Simulation summary

K2Y2USe6 (space group C2/m) by r2SCAN+rVV10 => electron mass (along a) 12 m_e, electron mass (along b) 16 m_e
BeSnN2 (space group Pna21) by r²SCAN => electron mass (along c) 0.23 m_e, electron mass (along b) 0.23 m_e, electron mass (along a) 0.27 m_e